## SrUO3 (space group Pnma, no. 62)
r2SCAN+U results
EFG Vzz (Sr): -6.01 ×10²¹ V/m²
strontium electric field gradient (EFG) asymmetry parameter: 0.43
magnitude of e²qQ/h at the Sr site: 44.3 MHz
highest ν_NQR(Sr): 7.28 MHz